Computed values

## tetragonal CaY2Mg5 (I4/mmm, tetragonal)
r2SCAN meta-GGA results
volume of the conventional unit cell: 432.6 Å³
number of formula units Z: 2

## monoclinic Hf3Se4Te2 (C2/m, monoclinic)
rev-vdW-DF2 results
volume of the conventional unit cell (Z = 2): 482.8 Å³

## rutile TaO2
DFT (PBE) results
unit cell volume (Z = 2): 70.67 Å³

## C40 TaSi2
r2SCAN+D3 results
volume of the conventional unit cell (Z = 3): 127.7 Å³

## monoclinic Pb3Sn2Se2Te3 (C2/m, monoclinic)
SevenNet-0 (machine-learned potential) results
unit cell volume: 646.5 Å³
number of formula units Z: 2

## monoclinic Cd3HgS4 (Pm, monoclinic)
PET-MAD-S 1.6+D3(BJ) (machine-learned potential) results
unit cell volume: 201.5 Å³
number of formula units Z: 1

## monoclinic Ga2Al2Se5S (Cm, monoclinic)
PET-OMAD-S (machine-learned potential) results
unit cell volume: 430.9 Å³
number of formula units Z: 2
volume per atom: 21.54 Å³

## orthorhombic Al3BP3As (Pmm2, orthorhombic)
MACE-MPA-0 (machine-learned potential) results
volume of the conventional unit cell (Z = 1): 151.2 Å³

## orthorhombic SrHN (Pnma, orthorhombic)
DFT (PBEsol) results
volume of the unit cell: 162.2 Å³
number of atoms in the cell: 12
volume per atom: 13.51 Å³

## tetragonal LaGdZn2Sb2O2 (P4mm, tetragonal)
r2SCAN meta-GGA results
unit cell volume: 165.4 Å³
number of atoms in the cell: 8

## monoclinic KMoO2(AsO4) (C2/c, monoclinic)
r2SCAN+rVV10 results
conventional cell volume: 530.6 Å³
number of atoms in the cell: 36

## Mg2PtAg (Fm-3m)
r2SCAN+rVV10 results
unit cell volume (16 atoms): 262.0 Å³

## rhombohedral Sr2Rh3Al (R-3m, rhombohedral)
DFT (PBEsol) results
volume of the unit cell (hexagonal axes): 336.9 Å³
number of formula units Z: 3

## monoclinic Ga3Al2N3Sb2 (Cm, monoclinic)
SevenNet-l3i5 (machine-learned potential) results
unit cell volume: 355.4 Å³
number of formula units Z: 2

## double perovskite Ba2ScNbO6 (Fm-3m)
rev-vdW-DF2 results
volume of the unit cell (40 atoms): 568.5 Å³
volume per atom: 14.21 Å³

## cubic ZrN
revTPSS results
volume of the conventional unit cell: 96.27 Å³
number of atoms in the cell: 8
volume per atom: 12.03 Å³